DFT results

1. trigonal Ti2C (space group P-3m1): HSE06 unit cell volume (3 atoms) 39.28 Å³
2. SnS2 (space group Fd-3m): LDA unit cell volume 1071 Å³, number of formula units Z 16
3. tetragonal ScGe2NbO8 (space group I-4): MACE-MPA-0 (machine-learned potential) unit cell volume (Z = 2) 249.6 Å³
4. tetragonal Nb6WZn (space group I4/mmm): PBEsol unit cell volume (Z = 2) 270.4 Å³, volume per atom 16.90 Å³